* CoRuSb6 (C2/m): DFT-r2SCAN avg. Bader charge (Co) -0.23 e, avg. Bader charge (Ru) -0.51 e, avg. Bader charge (Sb) 0.12 e
* Cs3K2YF9 (P-3m1): DFT-r2SCAN avg. Bader charge (Cs) 0.93 e, avg. Bader charge (K) 0.88 e, avg. Bader charge (Y) 2.36 e, avg. Bader charge (F) -0.77 e
* CrFeB (Ima2): DFT-r2SCAN avg. Bader charge (Cr) 0.75 e, avg. Bader charge (Fe) 0.08 e, avg. Bader charge (B) -0.83 e
* VRhIr (Cmcm): DFT-r2SCAN avg. Bader charge (V) 1.23 e, avg. Bader charge (Rh) -0.38 e, avg. Bader charge (Ir) -0.85 e
* ordered Ta0.5Nb1.5Se3 (P6_322): DFT-r2SCAN avg. Bader charge (Ta) 1.52 e, avg. Bader charge (Nb) 1.34 e, avg. Bader charge (Se) -0.92 e
* Ba12IrAu6 (R-3): DFT-r2SCAN avg. Bader charge (Ba) 1.04 e, avg. Bader charge (Ir) -2.05 e, avg. Bader charge (Au) -1.74 e
* TaNSe (R-3m): r2SCAN+rVV10 avg. Bader charge (Ta) 2.37 e, avg. Bader charge (N) -1.60 e, avg. Bader charge (Se) -0.77 e
* YFe5Ga7 (Imm2): DFT-r2SCAN avg. Bader charge (Y) 1.62 e, avg. Bader charge (Fe) -0.08 e, avg. Bader charge (Ga) -0.17 e